Computed values

Crystal	Functional	Remark	Result
GeAsSe(001) [Pnna]/AgTaF₆(001) [P4₂/mcm] heterojunction	r2SCAN+rVV10 with HSE06 band edges	-	VBO (GeAsSe relative to AgTaF₆) 1.03 eV; CBO (GeAsSe relative to AgTaF₆) -1.90 eV
NaCl(110) [Fm3̄m]/LaGaO₃(100) [Pnma] heterojunction	r2SCAN+rVV10 with HSE06 band edges	-	VBO (NaCl relative to LaGaO₃) -0.396 eV; CBO (NaCl relative to LaGaO₃) 0.786 eV
BP(110) [F4̄3m]/Sr₂B₂O₅(001) [P2₁/c] heterojunction	r2SCAN+rVV10 with HSE06 band edges	-	VBO (BP relative to Sr₂B₂O₅) 2.43 eV; CBO (BP relative to Sr₂B₂O₅) -1.79 eV
GeSe(100) [Pnma]/LiO(101̄0) [P6₃/mmc] heterojunction	r2SCAN+rVV10 with HSE06 band edges	-	VBO (GeSe relative to LiO) 0.09 eV; CBO (GeSe relative to LiO) -2.94 eV
CdSnP₂(100) [I4̄2d]/ZnSe(100) [F4̄3m] heterojunction, fit 2	r2SCAN+rVV10 with HSE06 band edges	not checked against measurements	VBO (CdSnP₂ relative to ZnSe) 0.14 eV; CBO (CdSnP₂ relative to ZnSe) -1.00 eV
RuAs₂(010) [Pnnm]/AgCoO₂(101̄4) [P6₃/mmc] heterojunction	r2SCAN+rVV10 with HSE06 band edges	-	VBO (RuAs₂ relative to AgCoO₂) 0.33 eV; CBO (RuAs₂ relative to AgCoO₂) -1.47 eV
SrF₂(110) [Fm3̄m]/CuGaSe₂(110) [I4̄2d] heterojunction	r2SCAN+rVV10 with HSE06 band edges	-	VBO (SrF₂ relative to CuGaSe₂) -5.09 eV; CBO (SrF₂ relative to CuGaSe₂) 2.62 eV
AlN(112̄0) [P6₃mc]/Na₂PtO₂(001) [Immm] heterojunction, fit 3	r2SCAN+rVV10 with HSE06 band edges	-	VBO (AlN relative to Na₂PtO₂) -0.651 eV; CBO (AlN relative to Na₂PtO₂) 1.80 eV
As₂Te₃(100) [C2/m]/NaYS₂(0001) [R3̄m] heterojunction	r2SCAN+rVV10 with HSE06 band edges	-	VBO (As₂Te₃ relative to NaYS₂) 0.141 eV; CBO (As₂Te₃ relative to NaYS₂) -2.37 eV
BaTe₂(100) [I4/mcm]/Na₄OI₂(001) [I4/mmm] heterojunction	r2SCAN+rVV10 with HSE06 band edges	-	VBO (BaTe₂ relative to Na₄OI₂) 1.53 eV; CBO (BaTe₂ relative to Na₄OI₂) -1.12 eV
Hf₂N₂S(011̄1) [P3̄m1]/CaGe₂O₅(101̄) [P1̄] heterojunction	r2SCAN+rVV10 with HSE06 band edges	-	VBO (Hf₂N₂S relative to CaGe₂O₅) 2.93 eV; CBO (Hf₂N₂S relative to CaGe₂O₅) 0.00518 eV
P42/nmc HgI2(001) on Pm-3m BaSnO3(100)	r2SCAN+rVV10 with HSE06 band edges	-	VBO (HgI₂ relative to BaSnO₃) -0.00508 eV; CBO (HgI₂ relative to BaSnO₃) -0.820 eV
Cs₂SnCl₆(100) [Fm3̄m]/GeAsSe(001) [Pnna] heterojunction	r2SCAN+rVV10 with HSE06 band edges	-	VBO (Cs₂SnCl₆ relative to GeAsSe) -0.94 eV; CBO (Cs₂SnCl₆ relative to GeAsSe) 0.70 eV
Ag₂BaSnSe₄(010) [I222]/Ag₂BaGeS₄(100) [I4̄2m] heterojunction	r2SCAN+rVV10 with HSE06 band edges	-	VBO (Ag₂BaSnSe₄ relative to Ag₂BaGeS₄) 0.59 eV; CBO (Ag₂BaSnSe₄ relative to Ag₂BaGeS₄) -0.16 eV
AlInP₂(001) [P4̄m2] [zincblende (100)]/CaTe(100) [Fm3̄m] heterojunction	r2SCAN+rVV10 with HSE06 band edges	-	VBO (AlInP₂ relative to CaTe) -0.0315 eV; CBO (AlInP₂ relative to CaTe) 0.131 eV
F-43m InSb(111)A on Pnma BaI2(001)	r2SCAN+rVV10 with HSE06 band edges	-	VBO (InSb relative to BaI₂) 2.00 eV; CBO (InSb relative to BaI₂) -1.81 eV
ZnSnAs₂(100) [I4̄2d]/Ar(100) [Fm3̄m] heterojunction	r2SCAN+rVV10 with HSE06 band edges	-	VBO (ZnSnAs₂ relative to Ar) 6.25 eV; CBO (ZnSnAs₂ relative to Ar) -3.52 eV
RuAs₂(101) [Pnnm]/OsAs₂(101) [Pnnm] heterojunction	r2SCAN+rVV10 with HSE06 band edges	-	VBO (RuAs₂ relative to OsAs₂) -0.0315 eV; CBO (RuAs₂ relative to OsAs₂) -0.287 eV
AgAlTe₂(110) [I4̄2d]/Ca₂PI(101̄4) [R3̄m] heterojunction, fit 3	r2SCAN+rVV10 with HSE06 band edges	-	VBO (AgAlTe₂ relative to Ca₂PI) 0.567 eV; CBO (AgAlTe₂ relative to Ca₂PI) 0.205 eV
SrTiO₃(110) [Pm3̄m]/CaP(101̄0) [P6̄2m] heterojunction	r2SCAN+rVV10 with HSE06 band edges	-	VBO (SrTiO₃ relative to CaP) -2.40 eV; CBO (SrTiO₃ relative to CaP) -0.10 eV
Fm-3m NaI(100) on P63/m Ba4Ta2O9(10-12)	r2SCAN+rVV10 with HSE06 band edges	-	VBO (NaI relative to Ba₄Ta₂O₉) -0.101 eV; CBO (NaI relative to Ba₄Ta₂O₉) -1.23 eV
Fm-3m Li3Sb(111) on R-3c Al2O3(0001)	r2SCAN+rVV10 with HSE06 band edges	-	VBO (Li₃Sb relative to Al₂O₃) 4.53 eV; CBO (Li₃Sb relative to Al₂O₃) -2.64 eV
Cm ScAl3N4(010) [wurtzite (11-20)] on P63mc ZnO(11-20)	r2SCAN+rVV10 with HSE06 band edges	-	VBO (ScAl₃N₄ relative to ZnO) 0.28 eV; CBO (ScAl₃N₄ relative to ZnO) 2.80 eV
BaF₂(110) [Fm3̄m]/BaNb₂O₆(010) [C222₁] heterojunction	r2SCAN+rVV10 with HSE06 band edges	-	VBO (BaF₂ relative to BaNb₂O₆) -2.01 eV; CBO (BaF₂ relative to BaNb₂O₆) 2.48 eV